Crystal  Symmetry  System  Functional  Remark  Result
Pt2SrGe  #166  -  TPSS  doubtful: it includes the strain energy of another functional's geometry  E_f -0.7 eV per atom
La3MgN  Pm-3m  -  r²SCAN+rVV10  -  unscreened Drude plasma energy 4.20 eV; lowest plasmon excitation energy 10.94 eV; quasi-static Q_LSPR (−ε1/ε2) at 633 nm 0.34; percentage of solar radiation absorbed by an opaque slab 43 %; visible light transmittance of a 10 nm film 30 %; average interband contribution to Im(ε) in the 800–2500 nm range 18
Cu2RuY8  #12  (110) surface, 9.6 Å thin film  WC  doubtful: it includes the strain energy of another functional's geometry  surface energy σ 1.3 J m-2
CuZr3Sc3Te2  #189  -  r2SCAN meta-GGA  -  shear modulus of elasticity 65.0 GPa; E-modulus 161 GPa; Poisson's ratio σ 0.24; ρ 6.30 g cm⁻³; bulk modulus 101 GPa; elastic anisotropy index Aᵁ 0.12
C7H12Li2O11S  P-1  (1-10) surface, ending in O over H  r²SCAN+rVV10  -  outward relaxation of surface O atoms relative to the slab center 0.04 Å
Fm-3m BaF2(111) on Fm-3m MgS(100)  -  -  r²SCAN+rVV10  -  separation work 0.73 J m-2; minimum distance across the interface d_min 1.95 Å; interface dipole potential -1.39 eV
Ni3B on GaAs(110)  -  -  r2SCAN meta-GGA  -  areal energy density of the interface 1.00 J m-2
tetragonal CuInS2 (101) with an orthorhombic Cu2MgSiSe4 (010) overlayer, coincidence cell 2  -  -  r²SCAN+rVV10  -  separation work 0.322 J m-2; minimum distance across the interface d_min 2.24 Å; interface dipole potential -0.357 eV
rhombohedral Bi4Se3 (0001) on top of rhombohedral GeTe (11-20)  -  -  r²SCAN+rVV10 with HSE06 band edges  this method failed a lab check: a barrier's change between two metals on one substrate  ΦBn 0.49 eV
AlFeCoO4  #91  -  r²SCAN+U  -  electric field gradient Vzz at Co 0.89 ×10²¹ V/m²; electric field gradient asymmetry η at the cobalt nucleus 0.85; magnitude of CQ(Co) 9.05 MHz; Co NQR frequency ν_NQR (highest line) 1.79 MHz; electric field gradient Vzz at Fe -3.52 ×10²¹ V/m²; electric field gradient asymmetry η at the iron nucleus 0.21
W (110) on top of TiO2-terminated SrTiO3 (001)  -  -  r²SCAN+rVV10  -  interface distance d_int 2.11 Å
Y2RuSn  P4/mmm  -  r2SCAN meta-GGA  -  electric field gradient Vzz at Y -0.57 ×10²¹ V/m²; electric field gradient asymmetry η at the yttrium nucleus 0.00; electric field gradient Vzz at Ru 9.52 ×10²¹ V/m²; electric field gradient asymmetry η at the ruthenium nucleus 0.00; magnitude of CQ(Ru) 106 MHz; Ru NQR frequency ν_NQR (highest line) 31.8 MHz
MnPt3Ga2  C2/m  -  r2SCAN meta-GGA  -  average QTAIM atomic volume of Mn 10.1 Å^3; average QTAIM atomic volume of Pt 18.7 Å^3; average QTAIM atomic volume of Ga 11.1 Å^3
non-crystalline Sb–S (24 at.% Sb and 76 at.% S)  -  -  r²SCAN+rVV10  a learned potential made the glass; this method failed its lab check; its conductivities tend to be low  thermal conductivity (Allen-Feldman, 300 K) 0.175 W/(m·K); thermal diffusivity α at 300 K 0.126 mm²/s
Al2Li2Sb2O9  #165  spin polarization neglected  r2SCAN meta-GGA  -  bulk modulus 178 GPa
AlNiY  #189  -  r2SCAN meta-GGA  -  Tc assuming an effective Coulomb repulsion μ* of 0.10 2.7 K; Tc assuming an effective Coulomb repulsion μ* of 0.16 0.98 K